First-principles data

Cr3Mn3O8 in C2/m was studied in PBEsol+U (remark: not the ground state), where its maximum local spin moment equals 4.627 Bohr magnetons.
Within MS-PBEl, MnPdP in Pmmn (↑↑↓↓) is found to have a maximum local spin moment of 2.079 Bohr magnetons.
Within PBEsol+D3, a barium dopant on a lanthanum site in SrLa2O4 in Cmcm (25% Ba-doped) (remark: doubtful: the cells may differ in a second way, such as a distortion that only some of them made, so their differences needn't come from the stated change) is found to have a maximum local spin moment of 0.448 Bohr magnetons.
Within vdW-DF-C09, TiMnO4 in I-4m2 is found to have a maximum local spin moment of 2.612 Bohr magnetons.
Gd2Ge2O7 in C2/m was studied in r2SCAN+SOC, where its maximum local spin moment equals 6.732 Bohr magnetons and its maximum on-site orbital magnetic moment (absolute value) equals 0.004 Bohr magnetons.
NaMnAsO4 in I-4 (spin-parallel state) was studied in MS-PBEl, where its maximum local spin moment equals 4.465 Bohr magnetons.
Na2MnSnSe4 in I-4 was studied in vdW-DF-cx, where its maximum local spin moment equals 4.415 Bohr magnetons.
Within r2SCAN+SOC, CsNa2CeCl6 in R3 is found to have a maximum local spin moment of 0.985 Bohr magnetons and a maximum on-site orbital magnetic moment (absolute value) of 0.199 Bohr magnetons.
BaCoF6 in R-3m was studied in BEEF-vdW, where its maximum local spin moment equals 0.745 Bohr magnetons.
CuSnF6 in P-1 (-4.5% uniaxial strain along [010]) was studied in DFT-r2SCAN, where its maximum local spin moment equals 0.816 Bohr magnetons, its strain energy per atom equals 2.575 meV atom⁻¹ and its uniaxial stress σ (positive in tension) equals -1.477 GPa.
Within PBEsol+SOC, NiSnO3 in R-3 (-2.25% uniaxial strain along [11-20]) is found to have a maximum local spin moment of 1.557 Bohr magnetons and a maximum on-site orbital magnetic moment (absolute value) of 0.153 Bohr magnetons.
Sr2CrNbO6 in C2/m (antiferromagnetic order between adjacent (001) planes) was studied in DFT-PBEsol, where its maximum local spin moment equals 2.532 Bohr magnetons and its energy difference ΔE relative to the ferromagnetically initialised solution equals -74.16 meV per Cr atom.
Cs2MnCl6 in Fm-3m was studied in TASK, where its maximum local spin moment equals 3.334 Bohr magnetons.
Cr2WCo5 in Cmmm was studied in DFT-PBEsol (remark: doubtful: two programs disagree under PBEsol), where its maximum local spin moment equals 0.214 Bohr magnetons.
Within B3LYP, a rhenium dopant on a germanium site in MgLa2GeO6 in R-3 (sublattice concentration 1/4) (remark: doubtful: differences from other cells or methods may come from unequal k-meshes, smearings or other settings) is found to have a maximum local spin moment of 1.687 Bohr magnetons.
HfFe2O in Cmmm (120° spin-spiral state) was studied in DFT-PBEsol, where its maximum local spin moment equals 2.510 Bohr magnetons, its energy relative to the FM-initialized state equals 13.13 meV per Fe atom and its mean density of states in a window of roughly ±0.4 eV centred on EF equals 0.700 states/eV per atom.
Within DFT-PBEsol, Ba2CrNbO6 in Fm-3m (-0.8% axial strain in the [111] direction) (remark: not the ground state) is found to have a maximum local spin moment of 2.623 Bohr magnetons, a magnetocrystalline anisotropy per atom (positive favours an easy axis over an easy plane) of 0.002 meV atom⁻¹, a magnetocrystalline anisotropy energy per unit volume (positive values favor an easy axis) of 0.019 MJ/m³, a μ_orb of the most magnetic element of -0.037 Bohr magnetons, a strain energy per atom of 0.751 meV atom⁻¹ and a uniaxial stress σ (positive in tension) of -2.174 GPa.
Within DFT-HSE06, MgFeO2 in Pmmm is found to have a maximum local spin moment of 3.611 Bohr magnetons.
H4MnO2F2 in C2/m (at the lattice parameters of H4CuO2F2) was studied in DFT-HSE06, where its maximum local spin moment equals 4.130 Bohr magnetons and its median of the energy distribution of optical transitions equals 16.87 eV.
Within DFT-HSE06, AmOCl in P4/nmm (+0.75% axial strain in the [110] direction) is found to have a maximum local spin moment of 5.429 Bohr magnetons.
BaCo2F6 in P-31m (+2.4% axial strain in the [11-20] direction) was studied in r2SCAN0, where its maximum local spin moment equals 2.818 Bohr magnetons.
La4Co3NiO10 in P-1 was studied in HISS, where its maximum local spin moment equals 2.642 Bohr magnetons.
VPtS4 in Cm (spin-parallel state) was studied in TASK, where its maximum local spin moment equals 1.437 Bohr magnetons.
Na2ScCrSe4 in P2/m (spin-parallel state) was studied in DFT-r2SCAN, where its maximum local spin moment equals 3.154 Bohr magnetons.
Within PBEsol+U, CrGaF6 in P-3 is found to have a maximum local spin moment of 2.945 Bohr magnetons.
Within PBEsol+U+SOC, TbTlSe2 in R-3m is found to have a maximum local spin moment of 5.853 Bohr magnetons and a maximum on-site orbital magnetic moment (absolute value) of 1.972 Bohr magnetons.
RbCrCl3 in C2/c was studied in DFT-HSE06 (remark: not the ground state), where its maximum local spin moment equals 3.603 Bohr magnetons.